Calculated properties

## MgTiCu2 in #225
DFT (PBEsol) results
frequency of the lowest Γ-point optical mode (negative values denote imaginary frequencies): 119.8 cm-1
direction-averaged CLTE at 300 K: 13.54 ppm/K
macroscopic Grüneisen parameter at 300 K: 1.677
Cp (300 K): 95.88 J/(mol K)
entropy S at T = 298.15 K: 126.76 J/(mol K)